Simulation summary

## C22H28K2O14 [P-1]
r2SCAN+rVV10 results
elastic stiffness C45: -2.9 GPa
elastic stiffness C46: 3.7 GPa
elastic stiffness C56: -0.8 GPa

## Zr4O [R-3]
r2SCAN meta-GGA results
elastic stiffness C15: -1.8 GPa